Within r2SCAN, PrMg2Rh (Cmcm) (remark: 4f moments left out) is found to have a total magnetic moment of 0.00 μB per formula unit.

Within PBE, Lu2NiIr3 (R-3m) is found to have a total magnetic moment of 0.00 μB per formula unit.

Within r2SCAN+U+rVV10, Cs2MnCl6 (Fm-3m) is found to have a total magnetic moment of 0.00 μB per formula unit.

Within BEEF-vdW, orthorhombic Mn2Fe2PdNi5 (No. 47) (remark: another spin order may be lower) is found to have a total magnetic moment of 15.78 μB per formula unit.

rhombohedral silver chromium diselenide (No. 160) was studied in r2SCAN (remark: the magnetic order is undecided), where its total magnetic moment equals 3.0 μB per formula unit.

Within revPBE, DyPtBi (F-43m) (remark: not the ground state) is found to have a total magnetic moment of 4.85 μB per formula unit.

Within r2SCAN, orthorhombic CrCo6Ga5 (No. 65) is found to have a total magnetic moment of 0.00 μB per formula unit.

tetragonal Ba2PdH5 (No. 107) was studied in r2SCAN, where its total magnetic moment equals 0.00 μB per formula unit.

hexagonal La2Ni3Ge (No. 187) was studied in r2SCAN, where its total magnetic moment equals 0.46 μB per formula unit.

Within PBE, tetragonal lithium cobalt phosphate (No. 82) (remark: another spin order may be lower) is found to have a total magnetic moment of 3.00 μB per formula unit.

La5Ge3 (C2/m) was studied in r2SCAN+rVV10, where its total magnetic moment equals 0.00 μB per formula unit.

Within r2SCAN, tetragonal CrPb4S2Te3 (No. 107) (remark: another spin order may be lower) is found to have a total magnetic moment of 3.94 μB per formula unit.

monoclinic Tl4(CO3)F2 (No. 8) was studied in r2SCAN, where its total magnetic moment equals 0.00 μB per formula unit.

Within r2SCAN, orthorhombic Ag2MgScF7 (No. 44) is found to have a total magnetic moment of 0.00 μB per formula unit.

orthorhombic Ba2LaMn3O7 (No. 47) was studied in PBE+U (remark: other calculations of this phase find no net moment), where its total magnetic moment equals 13.92 μB per formula unit.

Within r2SCAN+rVV10, spinel mercury chromite (remark: the magnetic order is undecided) is found to have a total magnetic moment of 6.00 μB per formula unit.